Calculated properties

Mg6CdZnO8 in P4/mmm by PBEsol → unit-cell volume 160.5 Å³, number of formula units Z 1, volume per atom 10.03 Å³
HfTaPtZn in P4mm by PET-MAD-S 1.6 (machine-learned potential) → unit cell volume 68.22 Å³, number of formula units Z 1
PtTeSe3S in P1 by rVV10 → volume of the unit cell 299.1 Å³, number of formula units Z 2
ScGeSbS4 in Cmme by PET-OMat-S (machine-learned potential) → unit cell volume 622.1 Å³, number of atoms in the cell 28
α-germanium by vdW-DF → cell volume V (8 atoms) 208.4 Å³
γ-copper(I) iodide by PET-OMat (a learned potential that was trained on PBE), at its own relaxed structure and not DFT's → volume of the conventional unit cell 222.8 Å³, number of atoms in the cell 8
Ni2Cu5 in Immm by r2SCAN → unit cell volume 155.2 Å³, number of atoms in the cell 14, volume per atom 11.08 Å³
LT-TiPtGe by PBE → unit cell volume (12 atoms) 215.1 Å³, volume per atom 17.92 Å³
Sr2GeSe4 in P21 by r²SCAN+rVV10 → volume of the unit cell 397.5 Å³, number of atoms in the cell 14
HgGa2S2 in P-3m1 by r²SCAN+rVV10 → volume of the unit cell 1788 Å³, number of formula units Z 16
Li2TlAsTe4 in I-42m by r2SCAN → volume of the conventional unit cell 504.8 Å³, number of formula units Z 2
CeAgF5 in C2/c by r2SCAN → unit cell volume (Z = 4) 532.8 Å³, volume per atom 19.03 Å³
bismuth oxychloride in Pnma by PBE+D3(BJ) → cell volume V 232.2 Å³, number of formula units Z 4, volume per atom 19.35 Å³
Th3NbSn4Ge in Cmcm by r2SCAN → cell volume (Z = 4) 935.3 Å³
RbGdMnO3 in Cmcm by r²SCAN+U → conventional cell volume (24 atoms) 444.2 Å³, volume per atom 18.51 Å³
CmNiSi3 in I4mm by r2SCAN → volume of the conventional unit cell (10 atoms) 159.4 Å³